crystal; symmetry; case; functional; cubic forces at classical thermal displacements percent of harmonic; four phonon percent of heat carrying phonons scattering; tunnelling percent of conductivity
Ca3TeO6; P21/c; at 600 K; r2SCAN; 20; 24; 38
PdSO4 (palladium sulfate); #84; at 300 K; r2SCAN; 14; 14; 1
ZnTe; P6422; at 300 K; r2SCAN+rVV10; 22; 10; 3
Ce3GaMnS7; #173; at 300 K; r2SCAN; 18; 5; 13
Ca2F6Pd; #64; at 600 K; r2SCAN; 28; 12; 28
CaBiO2Cl; P21/m; at 600 K; r2SCAN; 25; 16; 18
Cu2S2Sr; #62; at 300 K; r2SCAN; 25; 16; 19
CN2O4Pr2Si; #2; at 300 K; r2SCAN; 15; 26; 17
ZnP2 (zinc diphosphide); #33; at 600 K; r2SCAN; 23; 11; 1
KGdW2O8; C2/c; at 300 K; r2SCAN; 14; 10; 13
MgO2Zn; #26; at 600 K; r2SCAN; 29; 12; 2
BaAl(BO3)F2; P63/m; at 300 K; r2SCAN; 14; 13; 7
BaGaSb; #156; at 300 K; r2SCAN+rVV10; 19; 8; 1
Ga2O6Ti7; #12; at 600 K; r2SCAN; 22; 8; 7